DFT results

PBEsol predicts that CaBiPO6 (space group #149) has a volume of the unit cell of 111.3 Å³ and a number of formula units Z of 1.